First-principles data

When ZrRhCu in Pnma is calculated with r²SCAN with the coupling to phonons, the r2SCAN Sommerfeld coefficient is 5.03 mJ/(mol K²).
We ran r²SCAN with the coupling to phonons on Sc₆Ni₂N in P2₁/c and found that its r2SCAN Sommerfeld coefficient is 46.89 mJ/(mol K²).
When Hf₄TiC₅ in I4/m is calculated with r²SCAN with the coupling to phonons, the r2SCAN Sommerfeld coefficient is 3.48 mJ/(mol K²).
We ran r²SCAN with the coupling to phonons on Ti3Si2 in P4/mbm and found that its r2SCAN Sommerfeld coefficient is 11.20 mJ/(mol K²).
We ran r²SCAN with the coupling to phonons on ScTi₂N₃ in P3̄m1 and found that its r2SCAN Sommerfeld coefficient is 6.97 mJ/(mol K²).
When HfNb₆Mo₅ in P3m1 is calculated with r²SCAN with the coupling to phonons, the r2SCAN Sommerfeld coefficient is 46.56 mJ/(mol K²).
We ran r²SCAN with the coupling to phonons on ScZr₄N₄ in I4/m and found that its r2SCAN Sommerfeld coefficient is 14.67 mJ/(mol K²).
We ran r²SCAN with the coupling to phonons on Sc₆GeSe₅ in C2/m and found that its r2SCAN Sommerfeld coefficient is 20.10 mJ/(mol K²).